DFT results

Ga<sub>2</sub>Pt<sub>9</sub>Sb (space group P4/mmm, #123)
functional: r²SCAN
absorption cross section per unit volume of a small sphere in water from 400 to 700 nm: 8.4 μm²/μm³
absorption cross section per unit volume of a small sphere in water from 700 to 1350 nm: 2.0 μm²/μm³

Y2Pd3AuAl4 (space group P-4m2)
functional: r²SCAN
absorption cross section per unit volume of a small sphere in water from 400 to 700 nm: 34 μm²/μm³
absorption cross section per unit volume of a small sphere in water from 700 to 1350 nm: 4.5 μm²/μm³

LaRh<sub>6</sub>Si<sub>4</sub> (space group P-6m2, #187)
functional: r²SCAN
absorption cross section per unit volume of a small sphere in water from 400 to 700 nm: 13 μm²/μm³
absorption cross section per unit volume of a small sphere in water from 700 to 1350 nm: 4.1 μm²/μm³

Se<sub>3</sub>SnTi (space group P2<sub>1</sub>/m, #11)
functional: r2SCAN+rVV10
absorption cross section per unit volume of a small sphere in water from 400 to 700 nm: 12 μm²/μm³
absorption cross section per unit volume of a small sphere in water from 700 to 1350 nm: 5.3 μm²/μm³

Au<sub>5</sub>Zr (space group C2/m, #12)
functional: r²SCAN
absorption cross section per unit volume of a small sphere in water from 400 to 700 nm: 13 μm²/μm³
absorption cross section per unit volume of a small sphere in water from 700 to 1350 nm: 6.1 μm²/μm³

Mg<sub>3</sub>Si<sub>3</sub>Sr (space group Cmcm, #63)
functional: r²SCAN
absorption cross section per unit volume of a small sphere in water from 400 to 700 nm: 6.2 μm²/μm³
absorption cross section per unit volume of a small sphere in water from 700 to 1350 nm: 4.8 μm²/μm³

AgAu<sub>4</sub>Bi (space group F-43m, #216)
functional: r²SCAN
absorption cross section per unit volume of a small sphere in water from 400 to 700 nm: 18 μm²/μm³
absorption cross section per unit volume of a small sphere in water from 700 to 1350 nm: 6.0 μm²/μm³

PdPtW (space group Imm2, #44)
functional: r²SCAN
absorption cross section per unit volume of a small sphere in water from 400 to 700 nm: 8.6 μm²/μm³
absorption cross section per unit volume of a small sphere in water from 700 to 1350 nm: 3.4 μm²/μm³